Task: estimate the AM05 result for TiWRuAl (F-43m).
Answer: cell volume per atom 14.7 Å3/atom

Q: What does DFT (LDA) give for half-Heusler TiPtGe (F-43m) (at 12 GPa)?
A: The cell volume per atom is 15.9 Å3/atom.

Q: What does DFT-r2SCAN give for trigonal SrThCu2Sn2 (P-3m1, trigonal)?
A: The cell volume per atom is 25.3 Å3/atom.

Task: estimate the r²SCANh result for MgZnSe2 (I-42d).
Answer: cell volume per atom 24.4 Å3/atom